Computed values

| Crystal | Space group | Functional | Result | experimental value |
|---|---|---|---|---|
| C8H12ClN3O3S | P21, monoclinic | r2SCAN+rVV10 shifted to the HSE06 gap | refractive index in the long-wavelength limit 1.74; high-frequency dielectric constant 3.02; refractive index at 589 nm 1.77; double refraction at long wavelengths 0.029; optical anisotropy Δn (589 nm) 0.033; Abbe number (ν_d) 29 | - |
| AgHg2NpO6 | P-1 | r2SCAN+rVV10 shifted to the HSE06 gap | refractive index in the long-wavelength limit 2.40; high-frequency dielectric constant 5.78; refractive index at 589 nm 2.54; double refraction at long wavelengths 0.364; optical anisotropy Δn (589 nm) 0.465; energy at which direct absorption first reaches 1 per micrometre 1.87 eV | - |
| Cs2U(PO4)2 | P-3m1, trigonal | r2SCAN+U shifted to the HSE06 gap | refractive index in the long-wavelength limit 1.60; high-frequency dielectric constant 2.56; refractive index at 589 nm 1.62; double refraction at long wavelengths 0.011; optical anisotropy Δn (589 nm) 0.014; Abbe number (ν_d) 48 | - |
| Mg3Fe2O5 | P-1 | r2SCAN+U shifted to the HSE06 gap | refractive index in the long-wavelength limit 1.91; high-frequency dielectric constant 3.64; refractive index at 589 nm 1.95; double refraction at long wavelengths 0.051; optical anisotropy Δn (589 nm) 0.058; Abbe number (ν_d) 28 | - |
| C14H13Cl2NO2S | P-1 | r2SCAN+rVV10 shifted to the HSE06 gap | refractive index in the long-wavelength limit 1.79; high-frequency dielectric constant 3.20; refractive index at 589 nm 1.83; double refraction at long wavelengths 0.317; optical anisotropy Δn (589 nm) 0.355; Abbe number (ν_d) 23 | - |
| MnCrTi3(PO4)6 | P1, triclinic | r2SCAN+U shifted to the HSE06 gap | refractive index in the long-wavelength limit 1.93; high-frequency dielectric constant 3.71; refractive index at 589 nm 2.02; double refraction at long wavelengths 0.125; optical anisotropy Δn (589 nm) 0.186; energy at which direct absorption first reaches 1 per micrometre 1.66 eV | - |
| VOF3 | P212121, orthorhombic | r2SCAN+rVV10 shifted to the HSE06 gap | refractive index in the long-wavelength limit 1.91; high-frequency dielectric constant 3.66; refractive index at 589 nm 1.97; double refraction at long wavelengths 0.071; optical anisotropy Δn (589 nm) 0.076; Abbe number (ν_d) 24 | - |
| antifluorite Li2Te | Fm-3m | r2SCAN shifted to the HSE06 gap | refractive index in the long-wavelength limit 2.19; high-frequency dielectric constant 4.79; refractive index at 589 nm 2.30; Abbe number (ν_d) 15; energy at which direct absorption first reaches 1 per micrometre 4.01 eV; calculated absorption onset energy minus bandgap 0.81 eV | - |
| Li8HfO6 | R-3 | r2SCAN shifted to the HSE06 gap | refractive index in the long-wavelength limit 1.74; high-frequency dielectric constant 3.03; refractive index at 589 nm 1.76; double refraction at long wavelengths 0.026; optical anisotropy Δn (589 nm) 0.028; Abbe number (ν_d) 52 | - |
| ScGaS2 | P63/mmc, hexagonal | r2SCAN shifted to the HSE06 gap | refractive index in the long-wavelength limit 2.89; high-frequency dielectric constant 8.35; refractive index at 589 nm 3.19; double refraction at long wavelengths 0.168; optical anisotropy Δn (589 nm) 0.239; energy at which direct absorption first reaches 1 per micrometre 2.63 eV | - |
| cubic Cs3Sb | Fm-3m | r2SCAN+rVV10 shifted to the HSE06 gap | refractive index in the long-wavelength limit 2.62; high-frequency dielectric constant 6.89; refractive index at 589 nm 3.68; energy at which direct absorption first reaches 1 per micrometre 1.77 eV; calculated absorption onset energy minus bandgap 0.27 eV; energy at which direct absorption first reaches 10 per micrometre 2.09 eV | Cs3Sb (phase not stated): refractive index = 1.98 (at 405 nm) |
| Rb2HfIBr5 | I4mm | r2SCAN+rVV10 shifted to the HSE06 gap | refractive index in the long-wavelength limit 1.91; high-frequency dielectric constant 3.66; refractive index at 589 nm 1.98; double refraction at long wavelengths 0.023; optical anisotropy Δn (589 nm) 0.031; Abbe number (ν_d) 18 | - |
| C9H12F9OP | R3c, rhombohedral | r2SCAN+rVV10 shifted to the HSE06 gap | refractive index in the long-wavelength limit 1.50; high-frequency dielectric constant 2.24; refractive index at 589 nm 1.50; double refraction at long wavelengths 0.003; optical anisotropy Δn (589 nm) 0.003; Abbe number (ν_d) 82 | - |
| Sr2MgBiSb | Cmc21 | r2SCAN shifted to the HSE06 gap+SOC | refractive index in the long-wavelength limit 3.06; high-frequency dielectric constant 9.39; refractive index at 589 nm 3.88; double refraction at long wavelengths 0.013; optical anisotropy Δn (589 nm) 0.325; energy at which direct absorption first reaches 1 per micrometre 1.28 eV | - |
| Mg2InVO6 | R3, rhombohedral | r2SCAN shifted to the HSE06 gap | refractive index in the long-wavelength limit 2.19; high-frequency dielectric constant 4.81; refractive index at 589 nm 2.31; double refraction at long wavelengths 0.100; optical anisotropy Δn (589 nm) 0.122; Abbe number (ν_d) 13 | - |
| LiIn2CrF6 | Fm-3m, cubic | r2SCAN+U shifted to the HSE06 gap | refractive index in the long-wavelength limit 1.89; high-frequency dielectric constant 3.58; refractive index at 589 nm 1.95; Abbe number (ν_d) 19; energy at which direct absorption first reaches 1 per micrometre 3.56 eV; calculated absorption onset energy minus bandgap 0.36 eV | - |